Calculated properties

With r²SCAN+U, we obtain for CdCoO6Te (space group No. 163) a Te 5p PDOS per atom integrated over occupied states of 1.2, a mean energy of the filled tellurium 5p states measured from the valence band edge of -5.29 eV, an O 2p PDOS per atom integrated over occupied states of 5.0 and a mean energy of the filled oxygen 2p states measured from the valence band edge of -2.67 eV.

Calculations on Hf2La2O5S2 (space group No. 139) with r²SCAN yield an O 2p PDOS per atom integrated over occupied states of 4.9, a mean energy of the filled oxygen 2p states measured from the valence band edge of -3.25 eV, a S 3p PDOS per atom integrated over occupied states of 4.7 and a mean energy of the filled sulfur 3p states measured from the valence band edge of -1.31 eV.